Calculated properties

According to DFT (LDA), Ba₂ZnN₂ (I4/mmm, #139) has a cell volume (10 atoms) of 211.4 Å³ and a volume per atom of 21.14 Å³.
At the WC level, Li₂CP₂ (I4/mmm, #139) shows a unit cell volume (10 atoms) of 239.2 Å³ and a volume per atom of 23.92 Å³.
At the r²SCAN+D3(BJ)-ATM level, V3C4 (Immm) shows a volume of the conventional unit cell of 111.2 Å³ and a number of atoms in the cell of 14.
At the MACE-MPA-0 (machine-learned potential) level, CsBiO₂ (C2/c, #15) shows a unit cell volume (Z = 4) of 421.0 Å³.
According to DFT (LDA), zinc oxide (P4/nmm, #129) (remark: doubtful: it relaxed to a cell whose proportions differ from the given one's by over 8%) has a cell volume (4 atoms) of 41.48 Å³.
According to DFT (r2SCAN), Zr₃Fe₂Cu (P4/mmm, #123) has a unit cell volume of 97.44 Å³ and a number of atoms in the cell of 6.
According to hybrid DFT (HSE06), Al₆P₅As (C2, #5) has a volume of the unit cell (Z = 2) of 501.6 Å³ and a volume per atom of 20.90 Å³.
According to rigid-ion Morse (force field), GeSi₂O₆ (C2, #5) has a unit cell volume (Z = 2) of 247.4 Å³.